At the MACE-MPA-0 (machine-learned potential) level, WFe3Sb4 [P2/m] shows a cell volume of 149.3 Å³, a number of atoms in the cell of 8 and a volume per atom of 18.66 Å³.
According to PBE+U, Ti3NiLi2O8 [R3] has a cell volume (hexagonal axes) of 454.0 Å³, a number of formula units Z of 3 and a volume per atom of 10.81 Å³.
According to DFT-PBEsol, PaC [Fm-3m] has a cell volume of 127.0 Å³ and a number of formula units Z of 4.
At the r²SCAN+D3(BJ) level, Mo3ReS7Se [P3m1] shows a cell volume of 218.6 Å³ and a number of formula units Z of 1.